At the DFT (r2SCAN) level, Sc3AsP2 (space group P-3m1) shows an interband ε2 (0.5 eV) of 3.0, an interband ε2 (0.75 eV) of 0.54, an interband ε2 (1 eV) of 5.2, an interband ε2 (1.25 eV) of 16, an interband ε2 (1.5 eV) of 15 and an interband ε2 (2 eV) of 13.

At the DFT (r2SCAN) level, Ba3In4Ge4 (space group Immm, No. 71) shows an interband ε2 (0.5 eV) of 41, an interband ε2 (0.75 eV) of 37, an interband ε2 (1 eV) of 32, an interband ε2 (1.25 eV) of 30, an interband ε2 (1.5 eV) of 31 and an interband ε2 (2 eV) of 21.

At the DFT (r2SCAN) level, BaLaAu4 (space group I-4m2, No. 119) shows an interband ε2 (3 eV) of 6.1 and an interband ε2 (5 eV) of 7.0.

According to r2SCAN+rVV10, Y8Si3Te4Se (space group R-3m, No. 166) has an interband ε2 (3 eV) of 7.4 and an interband ε2 (5 eV) of 9.7.

At the DFT (r2SCAN) level, RhPdCuGa (space group F-43m, No. 216) shows an interband ε2 (0.5 eV) of 13, an interband ε2 (0.75 eV) of 22, an interband ε2 (1 eV) of 27, an interband ε2 (1.25 eV) of 26, an interband ε2 (1.5 eV) of 26 and an interband ε2 (2 eV) of 19.

At the DFT (r2SCAN) level, Ca6Ag5Al (space group Immm, No. 71) shows an interband ε2 (0.5 eV) of 91, an interband ε2 (0.75 eV) of 37, an interband ε2 (1 eV) of 12, an interband ε2 (1.25 eV) of 6.1, an interband ε2 (1.5 eV) of 4.0 and an interband ε2 (2 eV) of 6.1.

At the DFT (r2SCAN) level, LaSc3Ag2 (space group P4/mmm) shows an interband ε2 (0.5 eV) of 65, an interband ε2 (0.75 eV) of 44, an interband ε2 (1 eV) of 37, an interband ε2 (1.25 eV) of 27, an interband ε2 (1.5 eV) of 20 and an interband ε2 (2 eV) of 16.

At the DFT (r2SCAN) level, bcc Hg shows an interband ε2 (0.5 eV) of 0.00, an interband ε2 (0.75 eV) of 0.00, an interband ε2 (1 eV) of 0.00, an interband ε2 (1.25 eV) of 0.12, an interband ε2 (1.5 eV) of 9.7 and an interband ε2 (2 eV) of 28.

According to DFT (r2SCAN), Au2ZnIn2 (space group Pmmn, No. 59) has an interband ε2 (3 eV) of 11 and an interband ε2 (5 eV) of 3.0.

At the DFT (r2SCAN) level, YCuSi (space group P-6m2, No. 187) shows an interband ε2 (3 eV) of 3.9 and an interband ε2 (5 eV) of 10.

At the r2SCAN+rVV10 level, UNI (space group P4/nmm) shows an interband ε2 (0.5 eV) of 6.0, an interband ε2 (0.75 eV) of 9.2, an interband ε2 (1 eV) of 6.4, an interband ε2 (1.25 eV) of 4.1, an interband ε2 (1.5 eV) of 4.3 and an interband ε2 (2 eV) of 3.5.

According to DFT (r2SCAN), Ag7Zn3 (space group C2/m, No. 12) has an interband ε2 (0.5 eV) of 91, an interband ε2 (0.75 eV) of 24, an interband ε2 (1 eV) of 10, an interband ε2 (1.25 eV) of 6.1, an interband ε2 (1.5 eV) of 3.9 and an interband ε2 (2 eV) of 3.1.

According to r2SCAN+rVV10, Tl2Ag2Se3S (space group C2, No. 5) has an interband ε2 (3 eV) of 4.7 and an interband ε2 (5 eV) of 6.3.

At the DFT (r2SCAN) level, La4Ru2In5 (space group P2/m) shows an interband ε2 (3 eV) of 12 and an interband ε2 (5 eV) of 6.8.

At the DFT (r2SCAN) level, WPdPt2 (space group P4/mmm, No. 123) shows an interband ε2 (0.5 eV) of 87, an interband ε2 (0.75 eV) of 46, an interband ε2 (1 eV) of 38, an interband ε2 (1.25 eV) of 37, an interband ε2 (1.5 eV) of 31 and an interband ε2 (2 eV) of 28.

At the DFT (r2SCAN) level, PdAu (space group C2/m, No. 12) shows an interband ε2 (0.5 eV) of 45, an interband ε2 (0.75 eV) of 39, an interband ε2 (1 eV) of 37, an interband ε2 (1.25 eV) of 31, an interband ε2 (1.5 eV) of 24 and an interband ε2 (2 eV) of 17.

At the DFT (r2SCAN) level, Rh2CrSn (space group P4/mmm, No. 123) shows an interband ε2 (3 eV) of 14 and an interband ε2 (5 eV) of 12.

According to DFT (r2SCAN), Zr2Cu5Zn12 (space group R-3m) has an interband ε2 (3 eV) of 12 and an interband ε2 (5 eV) of 7.7.

According to DFT (r2SCAN), HfGeS (space group P4/nmm, No. 129) has an interband ε2 (3 eV) of 12 and an interband ε2 (5 eV) of 13.

According to DFT (r2SCAN), LiRh (space group P-6m2, No. 187) has an interband ε2 (3 eV) of 19 and an interband ε2 (5 eV) of 4.6.

At the r2SCAN+rVV10 level, Sn5BiSb4 (space group I4/mmm, No. 139) shows an interband ε2 (0.5 eV) of 10, an interband ε2 (0.75 eV) of 26, an interband ε2 (1 eV) of 110, an interband ε2 (1.25 eV) of 57, an interband ε2 (1.5 eV) of 47 and an interband ε2 (2 eV) of 19.

At the DFT (r2SCAN) level, Hf2Fe3Ir (space group P63/mmc, No. 194) shows an interband ε2 (3 eV) of 17 and an interband ε2 (5 eV) of 8.9.

At the DFT (r2SCAN) level, Sr3MgPt3 (space group Cmcm) shows an interband ε2 (0.5 eV) of 45, an interband ε2 (0.75 eV) of 34, an interband ε2 (1 eV) of 31, an interband ε2 (1.25 eV) of 19, an interband ε2 (1.5 eV) of 13 and an interband ε2 (2 eV) of 9.4.

At the DFT (r2SCAN) level, V2Cr2Al (space group R-3m, No. 166) shows an interband ε2 (0.5 eV) of 58, an interband ε2 (0.75 eV) of 46, an interband ε2 (1 eV) of 26, an interband ε2 (1.25 eV) of 12, an interband ε2 (1.5 eV) of 11 and an interband ε2 (2 eV) of 28.